Simulation summary

Ba5Re3O15Cl in P63cm, at 300 K; r2SCAN; median MFP of heat-carrying phonons 8.5 nm; v_median of heat-carrying phonons 1.7 km/s; κ-weighted median phonon relaxation time 5.6 ps
Ca2ZrTiO6 in P21/c, at 600 K; r2SCAN; median MFP of heat-carrying phonons 6.9 nm; v_median of heat-carrying phonons 3.6 km/s; κ-weighted median phonon relaxation time 1.6 ps
SnBi2SrS6 in R3, no. 146, temp. 300 K; r²SCAN+rVV10; median MFP of heat-carrying phonons 19 nm; v_median of heat-carrying phonons 1.7 km/s; κ-weighted median phonon relaxation time 10 ps
chalcopyrite GaCuSe2 in I-42d, no. 122, temp. 300 K; r2SCAN; median MFP of heat-carrying phonons 280 nm; v_median of heat-carrying phonons 2.5 km/s; κ-weighted median phonon relaxation time 120 ps
SrGe2B2O8 in Pnma, no. 62, temp. 300 K; r2SCAN; median MFP of heat-carrying phonons 32 nm; v_median of heat-carrying phonons 3.1 km/s; κ-weighted median phonon relaxation time 11 ps
MnBaSe2 in P2_1/c, no. 14, temp. 300 K; r²SCAN+rVV10; median MFP of heat-carrying phonons 22 nm; v_median of heat-carrying phonons 1.7 km/s; κ-weighted median phonon relaxation time 12 ps
Ba3B2S6 in C2/c, no. 15, temp. 300 K; r²SCAN+rVV10; median MFP of heat-carrying phonons 27 nm; v_median of heat-carrying phonons 2.1 km/s; κ-weighted median phonon relaxation time 11 ps
2-MnP4 in P-1, at 600 K; r2SCAN; median MFP of heat-carrying phonons 37 nm; v_median of heat-carrying phonons 4.3 km/s; κ-weighted median phonon relaxation time 8.6 ps
SrCa(O2)2 in C2, at 300 K; r2SCAN; median MFP of heat-carrying phonons 20 nm; v_median of heat-carrying phonons 3.0 km/s; κ-weighted median phonon relaxation time 6.3 ps
Pr4Si3S12 in R3c, no. 161, temp. 300 K; r2SCAN; median MFP of heat-carrying phonons 5.2 nm; v_median of heat-carrying phonons 1.7 km/s; κ-weighted median phonon relaxation time 3.6 ps
Ba2B2O5 in P-1, at 300 K; r2SCAN; median MFP of heat-carrying phonons 13 nm; v_median of heat-carrying phonons 2.4 km/s; κ-weighted median phonon relaxation time 5.9 ps
stannite-type SnMgCu2S4, temp. 300 K; r2SCAN; median MFP of heat-carrying phonons 130 nm; v_median of heat-carrying phonons 2.5 km/s; κ-weighted median phonon relaxation time 45 ps
InSbSe in Pm, at 300 K; r²SCAN+rVV10; median MFP of heat-carrying phonons 36 nm; v_median of heat-carrying phonons 1.3 km/s; κ-weighted median phonon relaxation time 28 ps
BiMg2O6P in Pnma, no. 62, temp. 300 K; r2SCAN; median MFP of heat-carrying phonons 21 nm; v_median of heat-carrying phonons 2.5 km/s; κ-weighted median phonon relaxation time 11 ps
Ni4MgO8 in R-3m, no. 166, temp. 600 K; r²SCAN+U; median MFP of heat-carrying phonons 28 nm; v_median of heat-carrying phonons 4.5 km/s; κ-weighted median phonon relaxation time 5.3 ps
TiIn2MgO6 in R3, no. 146, temp. 300 K; r2SCAN; median MFP of heat-carrying phonons 81 nm; v_median of heat-carrying phonons 3.5 km/s; κ-weighted median phonon relaxation time 19 ps